First-principles data

We ran hybrid DFT (HSE06) on ZnAl3 (P-6m2, hexagonal) and found that its B0 is 74 GPa. When Al4As2S3 (Imm2, orthorhombic) is calculated with r²SCAN+rVV10, the B0 is 49 GPa. We ran DFT (r2SCAN) on cubic MgO2 and found that its B0 is 146 GPa. We ran MACE-MPA-0 (machine-learned potential) on Hf2PtPd (Cmmm, orthorhombic) and found that its B0 is 154 GPa. We ran DFT (PBEsol) on BaIr2BAs (I4mm, tetragonal) and found that its B0 is 102 GPa. We ran r²SCAN+rVV10 on Rb2NiAs2 (Cmcm) and found that its B0 is 25 GPa. We ran hybrid DFT (HSE06) on Na3Sc2AlSb3H3 (R3) (remark: doubtful: the cell is unstable against strain in DFT) and found that its B0 is 39 GPa. When SrCdSn2O6 (R3) is calculated with MACE-MPA-0 (machine-learned potential), the B0 is 134 GPa. We ran DFT (r2SCAN) on Sc5Zn2Te (I4/mcm, tetragonal) and found that its B0 is 72 GPa. We ran PET-OMat-S (machine-learned potential) on Ga3AlAs2Sb2 (Pmm2) and found that its B0 is 52 GPa. We ran DFT (r2SCAN) on TaAl10 (Fd-3m) and found that its B0 is 95 GPa. When K2LiCoH6 (Fm-3m, cubic) is calculated with r²SCAN+rVV10, the B0 is 36 GPa. When ordered NaIn0.5Al0.5Se0.5S1.5 (P1, triclinic) is calculated with DFT (PBEsol), the B0 is 30 GPa.